DFT results

In$_4$SbTe$_3$ (space group I4/mmm); r2SCAN+rVV10, harmonic; ratio of the frequencies just above and just below the lowest phonon gap in r2SCAN (1 for a gapless spectrum) 1; DFT-r2SCAN zero point energy 16.1 meV atom⁻¹; r2SCAN phonon entropy S$_{ph}$(298 K) 386.4 J/(mol K)
Tl2CS3 (space group C2/c); a learned potential, harmonic, on a structure that the potential relaxed and DFT didn't; first phononic band gap edge ratio from a machine-learned interatomic potential (upper/lower, 1 when there is no gap) 1.11; zero-point energy from a machine-learned potential 45.4 meV atom⁻¹; MLIP vibrational entropy S$_{vib}$ at 298 K 235.2 J/(mol K)
Cs$_3$Au$_3$Tl (space group C2/m); DFT-r2SCAN; E$_{hull}$ 30 meV atom⁻¹; cohesive energy 2.36 eV/atom; density of states at the Fermi level 0.27 per eV per atom; bare electronic specific heat coefficient γ 4.48 mJ/(mol K²); mass density 7.55 g/cm³; SOC-corrected formation energy -0.277 eV/atom
LiCa2PaTe4 (space group P2/m); r2SCAN+rVV10; E$_{hull}$ 56 meV atom⁻¹; cohesive energy 4.30 eV/atom; density of states at the Fermi level 0.22 per eV per atom; bare electronic specific heat coefficient γ 4.16 mJ/(mol K²); mass density 5.59 g/cm³; SOC-corrected formation energy -1.424 eV/atom
HfPtNiSi$_2$ (space group I$\bar{4}$m2); PBEsol+DMFT; electronic specific-heat coefficient γ 8.120 mJ/(mol K²)
Sc3Sn (space group Pm-3m); DFT-r2SCAN; E$_{hull}$ 7 meV atom⁻¹; cohesive energy 4.34 eV/atom; density of states at the Fermi level 0.63 per eV per atom; bare electronic specific heat coefficient γ 5.92 mJ/(mol K²); mass density 4.57 g/cm³; SOC-corrected formation energy -0.502 eV/atom
(1 0 0)-oriented Ti$_3$Ru$_4$Al surface (space group I4/mmm), 4.3 Å thin film; PBEsol+DMFT; electronic specific-heat coefficient γ 25.752 mJ/(mol K²)
glassy Sb$_{22}$Te$_{40}$Se$_{38}$; r2SCAN+rVV10 (remark: a learned potential made the glass); phonon contribution to the entropy at 300 K 5.80 k_B per atom; zero-point energy 19.2 meV atom⁻¹
RbCu$_3$Se$_2$ (space group P$\bar{3}$m1); r2SCAN+rVV10; heat capacity at constant volume (50 K) 71.4 J/(mol K); heat capacity at constant volume (100 K) 111.0 J/(mol K); heat capacity at constant volume (200 K) 136.2 J/(mol K); heat capacity at constant volume (298 K) 142.8 J/(mol K); heat capacity at constant volume (600 K) 148.2 J/(mol K); heat capacity at constant volume (1000 K) 148.8 J/(mol K)
Fe$_5$Pd$_2$Pt$_5$ (space group C2/m); DFT-r2SCAN; E$_{hull}$ 66 meV atom⁻¹; cohesive energy 5.23 eV/atom; density of states at the Fermi level 0.57 per eV per atom; bare electronic specific heat coefficient γ 16.1 mJ/(mol K²); mass density 14.32 g/cm³; SOC-corrected formation energy -0.219 eV/atom
Ca$_2$PtCu$_3$Ga$_4$ (space group P$\bar{4}$m2); DFT-r2SCAN; E$_{hull}$ 37 meV atom⁻¹; cohesive energy 3.78 eV/atom; density of states at the Fermi level 0.42 per eV per atom; bare electronic specific heat coefficient γ 9.8 mJ/(mol K²); mass density 7.01 g/cm³; SOC-corrected formation energy -0.484 eV/atom
BaNpO$_4$(OH)·H$_2$O (space group P$\bar{1}$); DFT-r2SCAN; heat capacity at constant volume (50 K) 45 J/(mol K); heat capacity at constant volume (100 K) 95 J/(mol K); heat capacity at constant volume (200 K) 152 J/(mol K); heat capacity at constant volume (298 K) 184 J/(mol K); heat capacity at constant volume (600 K) 224 J/(mol K); heat capacity at constant volume (1000 K) 243 J/(mol K)
Fe$_4$Zn$_5$ (space group I4/mmm); DFT-r2SCAN; E$_{hull}$ 13 meV atom⁻¹; cohesive energy 2.90 eV/atom; density of states at the Fermi level 0.40 per eV per atom; bare electronic specific heat coefficient γ 8.46 mJ/(mol K²); mass density 7.92 g/cm³
Mo2C (space group R-3m); PBEsol+DMFT; electronic specific-heat coefficient γ 4.134 mJ/(mol K²); vs measured: Mo2C (alpha-Mo2C, orthorhombic, Pbcn): Sommerfeld coefficient 6.81 mJ/(mol K²) (polycrystal, nominal composition Mo0.65C0.35, calorimetry)
Sc$_5$As$_4$Se (space group I4/m); a learned potential, harmonic, at constant volume, without any electrons' part, on a structure that the potential relaxed and DFT didn't; lattice specific heat C$_v$ at 298 K (harmonic phonons, ML potential) 232 J/(mol K)
Cu9Al4 with In on 8 of 16 Al sites; DFT-r2SCAN; volume change on formation from the elements -7.01 %; formation enthalpy ΔH$_f$ -0.123 eV/atom; energy above the convex hull of competing phases 0.013 eV/atom
CoIrSi (space group P4/nmm); DFT-r2SCAN; E$_{hull}$ 115 meV atom⁻¹; cohesive energy 5.88 eV/atom; density of states at the Fermi level 0.63 per eV per atom; bare electronic specific heat coefficient γ 4.47 mJ/(mol K²); mass density 12.48 g/cm³; SOC-corrected formation energy -0.358 eV/atom
Sr$_4$Mn$_3$O$_8$Cl$_2$ (space group I4/mmm); r2SCAN+U+rVV10; vibrational entropy at 50 K 22 J/(mol K); vibrational entropy at 100 K 97 J/(mol K); vibrational entropy at 200 K 258 J/(mol K); vibrational entropy at 298 K 389 J/(mol K); vibrational entropy at 600 K 656 J/(mol K); vibrational entropy at 1000 K 865 J/(mol K)
TiPtAl2 (space group P4/mmm); PBEsol+DMFT; electronic specific-heat coefficient γ 3.500 mJ/(mol K²)
CaPd$_5$Sn (space group P4/mmm); DFT-r2SCAN; E$_{hull}$ 87 meV atom⁻¹; cohesive energy 4.20 eV/atom; density of states at the Fermi level 0.29 per eV per atom; bare electronic specific heat coefficient γ 4.69 mJ/(mol K²); mass density 9.11 g/cm³; SOC-corrected formation energy -0.500 eV/atom
Ba$_9$Bi$_3$N$_2$ (space group P$\bar{3}$m1); r2SCAN+rVV10; E$_{hull}$ 57 meV atom⁻¹; cohesive energy 3.60 eV/atom; density of states at the Fermi level 0.52 per eV per atom; bare electronic specific heat coefficient γ 17.1 mJ/(mol K²); mass density 6.27 g/cm³; SOC-corrected formation energy -0.925 eV/atom
Sr3Ga3TaSi2O14 (space group P321); a learned potential, harmonic, on a structure that the potential relaxed and DFT didn't; first phononic band gap edge ratio from a machine-learned interatomic potential (upper/lower, 1 when there is no gap) 1.03; zero-point energy from a machine-learned potential 75.1 meV atom⁻¹; MLIP vibrational entropy S$_{vib}$ at 298 K 448 J/(mol K)
Zr$_5$Ge$_2$Bi$_2$ (space group Cmce); r2SCAN, harmonic, at constant volume; r²SCAN-calculated harmonic lattice heat capacity C$_v$ at 298 K 214.2 J/(mol K)
Na$_3$Ce$_3$CrO$_8$ (space group R$\bar{3}$m); r2SCAN+U; density of states at the Fermi level 0.56 per eV per atom; bare electronic specific heat coefficient γ 19.7 mJ/(mol K²); mass density 4.98 g/cm³
Sc5Co2Ge (space group I4/mcm); DFT-r2SCAN; E$_{hull}$ 74 meV atom⁻¹; cohesive energy 4.56 eV/atom; density of states at the Fermi level 0.77 per eV per atom; bare electronic specific heat coefficient γ 14.64 mJ/(mol K²); mass density 4.51 g/cm³
Mg2ZnAl3 (space group R-3m); DFT-r2SCAN; E$_{hull}$ 24 meV atom⁻¹; cohesive energy 2.64 eV/atom; density of states at the Fermi level 0.42 per eV per atom; bare electronic specific heat coefficient γ 5.94 mJ/(mol K²); mass density 3.02 g/cm³
fluorite-type AuGa$_2$; r2SCAN, harmonic, at constant volume; r²SCAN-calculated harmonic lattice heat capacity C$_v$ at 298 K 72.6 J/(mol K)
GaAlAsP (space group R3m); DFT-r2SCAN; heat capacity at constant volume (50 K) 18.8 J/(mol K); heat capacity at constant volume (100 K) 44.8 J/(mol K); heat capacity at constant volume (200 K) 75.6 J/(mol K); heat capacity at constant volume (298 K) 87.2 J/(mol K); heat capacity at constant volume (600 K) 96.4 J/(mol K); heat capacity at constant volume (1000 K) 98.4 J/(mol K)
Ca$_3$Sc$_2$ZrAs$_6$ (space group C2/m); DFT-r2SCAN; E$_{hull}$ 69 meV atom⁻¹; cohesive energy 4.46 eV/atom; density of states at the Fermi level 0.36 per eV per atom; bare electronic specific heat coefficient γ 10.2 mJ/(mol K²); mass density 4.46 g/cm³
SrAg$_8$Se$_6$ (space group R$\bar{3}$); DFT-r2SCAN; E$_{hull}$ 62 meV atom⁻¹; cohesive energy 3.03 eV/atom; density of states at the Fermi level 0.50 per eV per atom; bare electronic specific heat coefficient γ 17.5 mJ/(mol K²); mass density 7.04 g/cm³
TiMo$_2$Zr$_6$N$_3$ (space group C2/m); PBEsol+DMFT; electronic specific-heat coefficient γ 21.76 mJ/(mol K²)
Y$_2$PdPt (space group P4/mmm); DFT-r2SCAN; E$_{hull}$ 52 meV atom⁻¹; cohesive energy 5.60 eV/atom; density of states at the Fermi level 0.54 per eV per atom; bare electronic specific heat coefficient γ 5.08 mJ/(mol K²); mass density 9.38 g/cm³; SOC-corrected formation energy -1.077 eV/atom